DFT results

## RbK2LaBr6 in R3
DFT-PBEsol results
unit cell volume (hexagonal axes): 1216 Å³
number of formula units Z: 3

## Si₈C₇Ge in Pm
DFT-PBE results
unit cell volume (16 atoms): 186.3 Å³
volume per atom: 11.64 Å³

## CdHgTe₂ in I4̄2d
DFT (LDA) results
unit cell volume: 526.2 Å³
number of atoms in the cell: 16

## alpha-PbO2-type germanium(IV) oxide in Pbcn
rigid-ion Morse (force field) results
unit cell volume: 112.2 Å³
number of formula units Z: 4
volume per atom: 9.349 Å³

## SrAl2Ge2 in P-3m1
DFT-r2SCAN results
unit cell volume: 115.5 Å³
number of atoms in the cell: 5
volume per atom: 23.11 Å³

## tetragonal Na3PS4 in P-421c
optB88-vdW results
unit cell volume: 338.9 Å³
number of formula units Z: 2

## Sc₈Al₇CrF₄₈ in R3̄
DFT-r2SCAN results
unit cell volume (hexagonal axes): 2575 Å³
number of atoms in the cell: 192

## wurtzite zinc telluride in P6₃mc
PBE+D3 results
unit cell volume (4 atoms): 113.9 Å³